At the vdW-DF2 level, GdPdBi (F-43m) shows a unit cell volume of 342.7 Å³ and a number of formula units Z of 4. According to r2SCAN meta-GGA, GaAlS₃ (Cc) has a cell volume V (Z = 4) of 438.4 Å³.